Calculated properties

## C40 CrSi2
DFT-r2SCAN results
unit-cell volume: 104.2 Å³
number of formula units Z: 3

## Ge2H7N3O2 [P-1, triclinic]
SevenNet-l3i5+D3(BJ) (machine-learned potential) results
unit-cell volume (Z = 2): 290.2 Å³
volume per atom: 10.36 Å³

## Ca8In16O31Se [R3m, rhombohedral]
r2SCANh results
unit-cell volume (hexagonal axes): 2411 Å³
number of atoms in the cell: 168

## osmium tungsten germanide Os2WGe [Fm-3m, cubic]
DFT-r2SCAN results
unit-cell volume (Z = 4): 235.7 Å³

## titanium cobalt iridium germanide Ti2CoIrGe2 [Pmc21, orthorhombic]
DFT-HSE06 results
unit-cell volume (12 atoms): 171.3 Å³

## RaSr4Ti5O15 [P4/mmm]
DFT-r2SCAN results
unit-cell volume: 305.0 Å³
number of formula units Z: 1

## vanadium aluminum carbide V5Al2C3 [R-3m, rhombohedral]
DFT-HSE06 results
unit-cell volume (hexagonal axes, Z = 3): 330.3 Å³

## V12W2SiGe [Fm-3]
DFT-r2SCAN results
unit-cell volume: 872.6 Å³
number of atoms in the cell: 64

## cobalt chromium vanadium oxide CoCr2VO6 [C2, monoclinic]
PBE+U results
unit-cell volume (Z = 4): 415.2 Å³

## V6NbMo [Amm2]
DFT-PBEsol results
unit-cell volume: 220.7 Å³
number of atoms in the cell: 16
volume per atom: 13.80 Å³

## BaSi3 [C2/m]
r2SCAN+rVV10 results
unit-cell volume (16 atoms): 389.6 Å³

## ordered Zr0.75Ti0.25O2 [P4/mmm, tetragonal]
DFT-r2SCAN results
unit-cell volume (12 atoms): 126.7 Å³

## Tl3CuBrCl4 [C2/c]
r2SCAN+rVV10 results
unit-cell volume: 977.8 Å³
number of formula units Z: 4

## BaZnF4 [Cmc21]
optB86b-vdW results
unit-cell volume (24 atoms): 357.6 Å³

## aluminum niobium oxide AlNbO4 [F-43m, cubic]
DFT-r2SCAN results
unit-cell volume: 566.3 Å³
number of formula units Z: 4

## Y2Zr2O6ClF [R-3m]
r2SCAN+rVV10 results
unit-cell volume (hexagonal axes, 72 atoms): 975.6 Å³

## Au6AlP3 [P-4m2]
r2SCAN+rVV10 results
unit-cell volume: 200.3 Å³
number of formula units Z: 1

## Fe3NiN [Pm-3m]
revTPSS results
unit-cell volume: 52.25 Å³
number of formula units Z: 1

## ScBa2BiO6 [P4/mmm]
SevenNet-0 (machine-learned potential) results
unit-cell volume (Z = 1): 155.4 Å³

## ordered LiIn0.75Ga0.25Se2 [R3m, rhombohedral]
DFT-PBE results
unit-cell volume (hexagonal axes): 1263 Å³
number of atoms in the cell: 48
volume per atom: 26.32 Å³

## NaZnCO3F [P-6m2, hexagonal]
DFT (LDA) results
unit-cell volume (Z = 1): 74.12 Å³

## Lu3PbC [Pm-3m]
rev-vdW-DF2 results
unit-cell volume (Z = 1): 106.9 Å³
volume per atom: 21.38 Å³

## Ti2Ge5C7 [R3m, rhombohedral]
GFN1-xTB (tight binding) results
unit-cell volume (hexagonal axes): 510.9 Å³
number of formula units Z: 3

## PbTiAlSnO6 [Pm, monoclinic]
DFT-PBEsol results
unit-cell volume: 121.8 Å³
number of formula units Z: 1